- AuLaBaTeSe2 in Cmcm, point defect N_Te: HSE06 acceptor level (0/-) above Ev 0.03 eV, acceptor level (0/-) below Ec 1.74 eV
- InTe in R-3m, point defect F_Te: HSE06 transition level (+/-) above Ev 0.37 eV, transition level (+/-) below Ec 0.59 eV
- monoclinic ZrO2 in P2_1/c, nearest-neighbor Ti_Zr–F_i pair: r²SCAN (remark: Ti_Zr–F_i can rearrange into a lower defect) double acceptor level (-/2-) above Ev 3.48 eV
- CoAs2 in P2_1/c, point defect H_i: HSE06 donor level (+/0) above Ev 0.28 eV, donor level (+/0) below Ec 0.00 eV